DFT results

iron sulfide FeS (space group P6₃/mmc, #194) by DFT (PBE) → volume of the unit cell 49.04 Å³, number of formula units Z 2
zinc tin oxide Zn₂SnO₄ (space group Pbam, #55) by vdW-DF2 → unit cell volume (Z = 2) 178.4 Å³
TiVHg intermetallic (space group I4mm, #107) by DFT (PBEsol) → conventional cell volume (6 atoms) 98.85 Å³
zirconium tantalum carbide Zr₃TaC₄ (space group Pm3̄m, #221) by DFT (PBEsol) → unit-cell volume (8 atoms) 97.53 Å³
RuFeIr₄ intermetallic (space group Pmmm, #47) by DFT (PBEsol) → cell volume 80.71 Å³, number of formula units Z 1
Na₄AlNH₄ (space group Imm2, #44) by r2SCAN+rVV10 → cell volume (Z = 2) 267.6 Å³, volume per atom 13.38 Å³
calcium hafnium ruthenium germanide CaHfRu₄Ge₄ (space group C2/m, #12) by MACE-MPA-0 (machine-learned potential) → unit cell volume 353.0 Å³, number of atoms in the cell 20
SrNi2Ge2 (space group I4/mmm) by r2SCAN meta-GGA → unit-cell volume (Z = 2) 178.4 Å³, volume per atom 17.84 Å³
Pa₂ZrO₅S₂ (space group P3m1, #156) by r2SCAN+rVV10 → conventional cell volume 332.6 Å³, number of atoms in the cell 20
potassium hydride KH (space group Fm3̄m, #225) by revPBE+D3(BJ) → unit cell volume (Z = 4) 177.5 Å³
ZrTiS4Br4 (space group C2) by r2SCAN+rVV10 → conventional cell volume (20 atoms) 505.6 Å³
La₂Rh₄NiPtB₂ (space group I4/mmm, #139) by DFT (PBEsol) → cell volume 299.6 Å³, number of atoms in the cell 20
yttrium palladium germanide YPd₂Ge (space group Pnma, #62) by r2SCAN meta-GGA → unit cell volume 291.5 Å³, number of formula units Z 4
Ti3S4Se2 (space group P3m1) by rev-vdW-DF2 → cell volume (9 atoms) 182.6 Å³, volume per atom 20.29 Å³
In₄PAs₂Sb (space group Amm2, #38) by SevenNet-l3i5+D3(BJ) (machine-learned potential) → unit cell volume 469.4 Å³, number of formula units Z 2
manganese copper phosphide MnCu₅P (space group P4/mmm, #123) by DFT (PBEsol) → unit cell volume 88.50 Å³, number of formula units Z 1